{"compound": "monoclinic Ga7BN8", "space_group": "Cm, no. 8", "system": "H interstitial, optimal growth conditions for forming the defect", "method": "r2SCAN with HSE06 band edges", "defect formation enthalpy with the Fermi energy at midgap [eV]": 0.96}
{"compound": "La2(O2)3", "space_group": "R-3c", "system": "(11-20) surface", "method": "r²SCAN", "surface energy [J m-2]": 0.8}